DFT results

compound, space group, theory, result
Ti2NpO6, C2/m, r2SCAN+U, "electrons per atom (filled shells, Np 6d) 1.3; band centre from the valence band top (filled shells, Np 6d) -4.23 eV; electrons per atom (filled shells, Np 5f) 3.7; band centre from the valence band top (filled shells, Np 5f) -0.96 eV; electrons per atom (filled shells, Ti 3d) 1.9; band centre from the valence band top (filled shells, Ti 3d) -4.27 eV"
Rb2B2S7, C2/c, r2SCAN+rVV10, "electrons per atom (filled shells, Rb 4p) 6.0; band centre from the valence band top (filled shells, Rb 4p) -10.12 eV; electrons per atom (filled shells, B 2p) 2.3; electrons per atom (filled shells, S 3p) 4.4; band centre from the valence band top (filled shells, S 3p) -2.83 eV"